{"formula": "ScMn4Al8", "sg": "C2/m", "case": "Zn substituting for Al (12-fold site), 1 in 16", "xc": "r²SCAN", "substitution energy [eV]": 0.70}
{"formula": "Hf2NiAl3", "sg": "P63/mmc, No. 194", "case": "Mo on the Hf site (Mo(Hf)), sublattice concentration 1/12", "xc": "r²SCAN", "substitution energy [eV]": 0.41}
{"formula": "Nb3Te2", "sg": "I4/mmm", "case": "I substituting for Te, 1 in 10", "xc": "BEEF-vdW", "substitution energy [eV]": 0.73}
{"formula": "Ti2TaCo3", "sg": "P4/mmm", "case": "Hf substituting for Ti, 1 in 8", "xc": "MS-PBEl", "remark": "doubtful: it includes the strain energy of another functional's geometry", "substitution energy [eV]": -1.30}
{"formula": "Ti6Pb2O", "sg": "P-3m1", "case": "In substituting for Pb, 1 in 6", "xc": "r²SCAN", "substitution energy [eV]": -0.34}
{"formula": "Ge5Si7", "sg": "Pm", "case": "C substituting for Ge (site 1 of 5), 1 in 10", "xc": "r²SCAN", "substitution energy [eV]": 1.40}
{"formula": "Cu2CoTi3S8", "sg": "R-3m, No. 166", "case": "P on the S site (P(S)) (next to 1 Cu and 3 Ti), sublattice concentration 1/16", "xc": "optPBE-vdW", "remark": "doubtful: it includes the strain energy of another functional's geometry", "substitution energy [eV]": 1.59}
{"formula": "Mg2RhSn", "sg": "P63/mmc, No. 194", "case": "Au on the Rh site (Au(Rh)), sublattice concentration 1/8", "xc": "HSE", "substitution energy [eV]": 0.54}
{"formula": "MoPt2Si3", "sg": "Pmc21, No. 26", "case": "Sn on the Si site (Sn(Si)) (next to 1 Mo, 5 Pt and 2 Si), sublattice concentration 1/12", "xc": "MACE-MPA-0 (machine-learned potential)", "substitution energy [eV]": 1.08}
{"formula": "SnGe2", "sg": "I41/amd, No. 141", "case": "Al on the Sn site (Al(Sn)), sublattice concentration 1/10", "xc": "GGA-PBEsol", "substitution energy [eV]": 0.08}
{"formula": "Mg3Ta6O11", "sg": "P-3m1, No. 164", "case": "P on the O site (P(O)) (next to 4 Ta), sublattice concentration 1/22", "xc": "r²SCAN+rVV10", "substitution energy [eV]": 6.71}
{"formula": "GeSi5", "sg": "Cc, No. 9", "case": "B on the Si site (B(Si)) (site 3 of 5), sublattice concentration 1/60", "xc": "r²SCAN", "remark": "doubtful", "substitution energy [eV]": 0.76}
{"formula": "AgCrTeF2", "sg": "P2/m, No. 10", "case": "Cl on the F site (Cl(F)), sublattice concentration 1/12", "xc": "GGA-PBEsol", "substitution energy [eV]": 2.24}
{"formula": "Sc3Cu2Ga9", "sg": "C2/m, No. 12", "case": "Hf on the Sc site (Hf(Sc)) (next to 2 Cu and 10 Ga), sublattice concentration 1/6", "xc": "vdW-DF2", "remark": "doubtful: it includes the strain energy of another functional's geometry", "substitution energy [eV]": 0.96}
{"formula": "TaMoN", "sg": "P4/nmm, No. 129", "case": "La on the Ta site (La(Ta)), sublattice concentration 1/8", "xc": "r²SCAN+SOC", "substitution energy [eV]": 1.71}
{"formula": "LiSb3O8", "sg": "P21/c, No. 14", "case": "Zn on the Li site (Zn(Li)), sublattice concentration 1/4", "xc": "SevenNet-0 (machine-learned potential)", "substitution energy [eV]": 1.00}
{"formula": "wurtzite-stannite Cu2HgGeS4", "sg": "Pmn21, No. 31", "case": "Sn on the Ge site (Sn(Ge)), sublattice concentration 1/4", "xc": "GGA-PBEsol", "substitution energy [eV]": 0.09}
{"formula": "VMo", "sg": "Pm-3m", "case": "Hf substituting for V, 1 in 16", "xc": "HSE", "substitution energy [eV]": 1.23}
{"formula": "Hf2O", "sg": "Pnnm, No. 58", "case": "Cl on the O site (Cl(O)), sublattice concentration 1/8", "xc": "DFT-LDA", "remark": "doubtful: it includes the strain energy of another functional's geometry", "substitution energy [eV]": 5.01}
{"formula": "ordered ZnS0.4Te0.6", "sg": "I-4m2, No. 119", "case": "Ga on the Zn site (Ga(Zn)) (next to 4 S), sublattice concentration 1/15", "xc": "HSE", "remark": "doubtful: it includes the strain energy of another functional's geometry", "substitution energy [eV]": 1.72}
{"formula": "V2GaC", "sg": "P63/mmc, No. 194", "case": "Ge on the Ga site (Ge(Ga)), sublattice concentration 1/8", "xc": "DFT-LDA", "remark": "doubtful: it includes the strain energy of another functional's geometry", "substitution energy [eV]": -0.03}
{"formula": "W2Mo2S7Te", "sg": "Pm, No. 6", "case": "I on the Te site (I(Te)), sublattice concentration 1/4", "xc": "r²SCAN+rVV10", "remark": "doubtful: it includes the strain energy of another functional's geometry", "substitution energy [eV]": 1.06}
{"formula": "Pt7Cu5", "sg": "C2, No. 5", "case": "Ga on the Pt site (Ga(Pt)) (site 3 of 5), sublattice concentration 1/21", "xc": "r²SCAN", "substitution energy [eV]": -1.22}
{"formula": "stannite-type Cu2ZnSiTe4", "case": "Sn on the Zn site (Sn(Zn)), sublattice concentration 1/4", "xc": "HSE", "remark": "doubtful: it includes the strain energy of another functional's geometry", "substitution energy [eV]": 1.94}